{"formula": "Sc₂TiO₅", "sg": "No. 36", "xc": "HSE06", "cell volume [Å³]": 397.1, "number of formula units Z": 4}
{"formula": "Pb₂SnF₆", "sg": "No. 8", "xc": "r2SCAN", "conventional cell volume [Å³]": 310.1, "number of formula units Z": 2, "volume per atom [Å³]": 17.23}